DFT results

1. VIrGe [F4̄3m]: HSE06 computed smallest direct gap 1.919 eV
2. Ta2Nb5Al [I4/mmm]: r2SCAN stiffness coefficient c11 251 GPa, stiffness coefficient c12 134 GPa, stiffness coefficient c13 141 GPa, stiffness coefficient c33 222 GPa, stiffness coefficient c44 45.2 GPa, stiffness coefficient c66 36.4 GPa
3. BaNiRhGe₂ [I4̄m2]: r2SCAN volume-specific absorption cross-section σ_abs/V of a small sphere in H₂O (400–700 nm) 21 μm²/μm³, volume-specific absorption cross-section σ_abs/V of a small sphere in H₂O (700–1350 nm) 6.8 μm²/μm³
4. Ca₂Pt₄GeAs₃ [P4̄m2]: r2SCAN optical reflectivity R at 450 nm 39 %, optical reflectivity R at 550 nm 44 %, optical reflectivity R at 633 nm 57 %, optical reflectivity R at 650 nm 58 %